Simulation summary

Within r²SCAN, magnesium zirconium sulfide (MgZrS3) in #11 is found to have a nearest neighbours (Mg–S) of 2.48 Å and a nearest neighbours (Zr–S) of 2.48 Å.